BEEF-vdW against the same mixture predicts that Mo2CH (R-3m, rhombohedral) (compare: mixture) has a BEEF-vdW energy relative to the mixture of competing phases of 83 meV atom⁻¹.
BEEF-vdW against the same mixture predicts that Zr2OSe3 (P-3m1, trigonal) (compare: mixture) has a BEEF-vdW energy relative to the mixture of competing phases of 36 meV atom⁻¹.
BEEF-vdW against the same mixture predicts that LiPrPb6 intermetallic (Fm-3m, cubic) (compare: mixture) has a BEEF-vdW energy relative to the mixture of competing phases of 28 meV atom⁻¹.
BEEF-vdW against the same mixture predicts that the beryllium niobium nitride Be2NbN3 (C2/c, monoclinic) (compare: mixture) has a BEEF-vdW energy relative to the mixture of competing phases of 10 meV atom⁻¹.
BEEF-vdW against the same mixture predicts that the magnesium palladium arsenide MgPdAs (F-43m, cubic) (compare: mixture) has a BEEF-vdW energy relative to the mixture of competing phases of 41 meV atom⁻¹.